First-principles data

Task: estimate the r2SCANh result for Ba3Nb5O14N (space group Pc).
Answer: unit cell volume 643.5 Å³, number of formula units Z 2 and volume per atom 13.99 Å³

Q: What does GGA-PBEsol give for NbW₂Mo (space group Immm)?
A: The unit-cell volume (Z = 2) is 127.8 Å³.

Task: estimate the r²SCAN result for YbFe₆Ga₆ (space group Immm).
Answer: conventional cell volume 365.8 Å³, number of formula units Z 2 and volume per atom 14.07 Å³

Task: estimate the rev-vdW-DF2 result for VSn₃S₂Se₆ (space group P2/m).
Answer: cell volume 287.2 Å³ and number of atoms in the cell 12